Calculated properties

Calculations on orthorhombic SnSe (Pnma) (at 300 K) with r2SCAN+rVV10 yield a v_median of heat carriers along the axis of smallest κ of 1.1 km/s and a median τ of heat-carrying phonons along the direction of lowest κ of 14 ps.